First-principles data

SrGaPO (P63mc), electrons
functional: r2SCAN+SOC
thermopower at 600 K for a doping level of 1e+18 cm⁻³: -631 μV/K
thermopower at 600 K for a doping level of 1e+19 cm⁻³: -434 μV/K
thermopower at 600 K for a doping level of 1e+20 cm⁻³: -241 μV/K
thermopower at 600 K for a doping level of 1e+21 cm⁻³: -84 μV/K

AlGaCo (Pnma)
functional: r²SCAN
λe-ph: 0.22
relative contribution of the three lowest phonon branches to λ: 12 %
superconducting critical temperature Tc: 0.00 K
anisotropic Tc: 0.00 K
renormalized Sommerfeld coefficient γ0(1 + λep): 3.7 mJ/(K² mol of formula units)
density of states at the Fermi level for both spins: 0.44 per eV per atom

Ca3AgAu2 (P4/mmm)
functional: r²SCAN
bulk modulus B0: 50 GPa

I41/amd Sn(101) on P-62m TaN(10-10), fit 2
functional: r2SCAN+rVV10
ideal work of separation (W_sep): 2.51 J m-2
shortest distance across the interface: 2.43 Å

Bi6CeO12 (P1)
functional: r2SCANh
atomic volume: 16 Å³ per atom

InNi4Mg (F-43m)
functional: r²SCAN
DOS at EF: 0.89 per eV per atom

HgNaSe (C2/m)
functional: WC
remark: doubtful: it includes the strain energy of another functional's geometry
formation enthalpy: -0.6 eV/atom

Ta2RuPtSn2 (I-42d), C on Sn's site
functional: r2SCAN with HSE06 band edges
remark: further charges may be stable
(+4/+2) CTL above the VBM: 0.16 eV
(+4/+2) CTL below the CBM: 1.28 eV
(+2/0) CTL above the VBM: 0.31 eV
(+2/0) CTL below the CBM: 1.14 eV
(0/−1) CTL above the VBM: 1.12 eV
(0/−1) CTL below the CBM: 0.32 eV